{"compound": "cubic Li₂ZnSn", "space_group": "F4̄3m, no. 216", "method": "r²SCAN+rVV10", "unit cell volume [Å³]": 266.6, "number of formula units Z": 4}
{"compound": "SbAl4PAs4", "space_group": "Imm2", "method": "DFT (r2SCAN)", "cell volume [Å³]": 485.7, "number of atoms in the cell": 20}
{"compound": "tetragonal SrCa₂CuN", "space_group": "P4/mmm, no. 123", "method": "DFT (r2SCAN)", "unit cell volume [Å³]": 121.1, "number of atoms in the cell": 5, "volume per atom [Å³]": 24.22}
{"compound": "monoclinic Co₃CrI₈", "space_group": "C2/m, no. 12", "method": "r²SCAN+U+rVV10", "unit cell volume (24 atoms) [Å³]": 763.0}
{"compound": "chalcopyrite ZnSiAs2", "space_group": "I-42d", "method": "DFT (r2SCAN)", "unit cell volume (Z = 4) [Å³]": 343.4, "volume per atom [Å³]": 21.46}
{"compound": "TiReS4", "space_group": "P-6m2", "method": "PBEsol+D3(BJ)-ATM", "volume of the conventional unit cell [Å³]": 100.2, "number of formula units Z": 1}
{"compound": "Nb2Ni2Al", "space_group": "Cmmm", "method": "DFT (r2SCAN)", "cell volume V [Å³]": 142.3, "number of atoms in the cell": 10}
{"compound": "orthorhombic CdAs", "space_group": "Pbca, no. 61", "method": "DFT (PBE)", "cell volume V [Å³]": 394.0, "number of formula units Z": 8}
{"compound": "rhombohedral Mn₂ZrTiO₆", "space_group": "R3, no. 146", "method": "rigid-ion Morse (force field)", "unit-cell volume (hexagonal axes) [Å³]": 357.9, "number of formula units Z": 3, "volume per atom [Å³]": 11.93}
{"compound": "cubic Pb₂TlTaO₆", "space_group": "Fm3̄m, no. 225", "method": "DFT (PBE)", "unit cell volume [Å³]": 594.8, "number of atoms in the cell": 40}
{"compound": "tetragonal Cu₂CdO₂", "space_group": "I4₁/amd, no. 141", "method": "hybrid DFT (HSE06)", "unit cell volume (20 atoms) [Å³]": 264.8}
{"compound": "hexagonal strontium nitride chloride", "space_group": "P6₃/mmc, no. 194", "method": "PET-OMat-S (machine-learned potential)", "cell volume V [Å³]": 189.0, "number of atoms in the cell": 8}
{"compound": "orthorhombic Ca₂MgS₃", "space_group": "Immm, no. 71", "method": "DFT-LDA", "conventional cell volume [Å³]": 240.6, "number of atoms in the cell": 12}
{"compound": "orthorhombic Cs₂BiWO₄(PO₄)", "space_group": "Ibca, no. 73", "method": "DFT (r2SCAN)", "unit cell volume (104 atoms) [Å³]": 1948}
{"compound": "tetragonal HfZrN₂", "space_group": "P4/mmm, no. 123", "method": "SevenNet-0 (machine-learned potential)", "conventional cell volume (4 atoms) [Å³]": 47.99, "volume per atom [Å³]": 12.00}
{"compound": "orthorhombic LiZn(CO₃)(OH)", "space_group": "Pmn2₁, no. 31", "method": "DFT (r2SCAN)", "cell volume (16 atoms) [Å³]": 166.7}